First-principles data

PBEsol gives triclinic CsRbLi2SnO4 (P-1, #2) a volume of the conventional unit cell of 303.2 Å³ and a number of formula units Z of 2.
r2SCAN gives trigonal ScInN2 (P-3m1, #164) a unit cell volume of 144.8 Å³, a number of formula units Z of 3 and a volume per atom of 12.07 Å³.
r2SCAN+rVV10 predicts that rhombohedral Cs3P7 (R3, #146) has a cell volume V (hexagonal axes) of 1037 Å³ and a number of atoms in the cell of 30.
SevenNet-0 (machine-learned potential) predicts that orthorhombic hafnium silicate (Cmmm, #65) has a volume of the unit cell (12 atoms) of 123.5 Å³.
MACE-MPA-0 (machine-learned potential) gives monoclinic Fe3Ir3AsP2 (Pm, #6) a unit cell volume of 119.5 Å³ and a number of atoms in the cell of 9.
r2SCAN predicts that rhombohedral Ta2Mo5 (R-3m, #166) has a cell volume V (hexagonal axes) of 340.4 Å³, a number of atoms in the cell of 21 and a volume per atom of 16.21 Å³.
rVV10 predicts that monoclinic BeAt2 (C2/c, #15) has a conventional cell volume (Z = 4) of 438.3 Å³.
PBE gives hexagonal cesium magnesium chloride (P6_3/mmc, #194) a conventional cell volume (Z = 2) of 302.1 Å³ and a volume per atom of 30.21 Å³.